DFT results

[isotropic Eliashberg theory in r2SCAN] Cu7Ge2 (P-62m): Tc obtained from the isotropic Eliashberg equations with the r²SCAN functional = 0.0 K